We ran r2SCAN meta-GGA on AuCuBa<sub>2</sub> [Pmc2<sub>1</sub>] and found that its phonon-limited resistivity at 300 K is 68.0 μΩ cm.
We ran r2SCAN meta-GGA on NbS [P-6m2] and found that its phonon-limited resistivity at 300 K is 18.0 μΩ cm.
We ran r2SCAN meta-GGA on YCd3 [Fm-3m] and found that its phonon-limited resistivity at 300 K is 15.0 μΩ cm.
When AlNi<sub>6</sub>As [P4/mmm] is calculated with DFT (PBEsol) (remark: doubtful), the phonon-limited resistivity at 300 K is 35.5 μΩ cm.
When ordered Hf<sub>2</sub>In<sub>0.5</sub>Al<sub>0.5</sub> [P-6m2] is calculated with DFT (PBEsol), the phonon-limited resistivity at 300 K is 54.4 μΩ cm.
We ran DFT (PBEsol) on Nb<sub>2</sub>TaGe<sub>6</sub> [C222] and found that its phonon-limited resistivity at 300 K is 49.2 μΩ cm.
When Zn<sub>3</sub>Cu<sub>3</sub>Rh<sub>2</sub> [Pmmm] is calculated with r2SCAN meta-GGA, the phonon-limited resistivity at 300 K is 7.0 μΩ cm.
Experimentally, AlFe3 (Fm-3m) has a resistivity of 80 μΩ cm. We ran DFT (PBEsol) on AlFe<sub>3</sub> [Fm-3m] and found that its phonon-limited resistivity at 300 K is 16.0 μΩ cm.
When Hf<sub>3</sub>C<sub>2</sub>N [Immm] is calculated with r2SCAN meta-GGA, the phonon-limited resistivity at 300 K is 11.0 μΩ cm.
We ran DFT (PBEsol) on AlCu<sub>3</sub>Sr<sub>2</sub> [Cm] and found that its phonon-limited resistivity at 300 K is 47.3 μΩ cm.
We ran r2SCAN meta-GGA on Ti<sub>3</sub>C<sub>2</sub>N [P-3m1] and found that its phonon-limited resistivity at 300 K is 12.4 μΩ cm.
We ran r2SCAN meta-GGA on Ir<sub>2</sub>Mg<sub>3</sub>Y<sub>4</sub> [P2/m] and found that its phonon-limited resistivity at 300 K is 48.7 μΩ cm.